formula; symmetry; method; calculated onset above band gap [eV]; onset of direct absorption at 10 per μm [eV]; direct absorption at 589 nm [per μm]; efficiency of an ideal solar cell 0.5 μm thick by direct absorption [%]
SeS; #5; r2SCAN+rVV10 shifted to the HSE06 gap; 0.08; 2.63; 0.00; 12.3
TaCaO2N; #26; r2SCAN shifted to the HSE06 gap; 0.27; 3.07; 0.00; 4.9